First-principles data

K₂Co(SeO₄)₂·6H₂O Tutton's salt / r2SCAN+U / on-site magnetic moment m_Co 2.63 Bohr magnetons
copper nickel sulfide (Cu₃Ni₃S₈) (R-3m, rhombohedral) / DFT (r2SCAN) / on-site magnetic moment m_Ni 0.45 Bohr magnetons
rubidium cerium neptunium sulfide (Rb₃Ce₃NpS₈) (R-3m, rhombohedral) / r2SCAN+rVV10 / on-site magnetic moment m_Ce 0.96 Bohr magnetons / on-site magnetic moment m_Np 3.01 Bohr magnetons
C₁₈H₂₈CoN₁₄O₂S₂ (P-1, triclinic) / r2SCAN+rVV10 / on-site magnetic moment m_Co 2.55 Bohr magnetons
Ta₂NbFe₉ intermetallic (R-3m, rhombohedral) / DFT (r2SCAN) / on-site magnetic moment m_Ta -0.52 Bohr magnetons / on-site magnetic moment m_Nb -0.76 Bohr magnetons
cesium copper beryllium fluoride (CsCuBe₂F₈) (R-3, rhombohedral) / DFT (r2SCAN) / on-site magnetic moment m_Cu 1.25 Bohr magnetons
KGe₂VCl₈ (P-1, triclinic) / r2SCAN+U+rVV10 / on-site magnetic moment m_V 1.74 Bohr magnetons
FeCoNiGa intermetallic (F-43m, cubic) / DFT (r2SCAN) / on-site magnetic moment m_Fe 3.14 Bohr magnetons / on-site magnetic moment m_Co 1.75 Bohr magnetons / on-site magnetic moment m_Ni 0.69 Bohr magnetons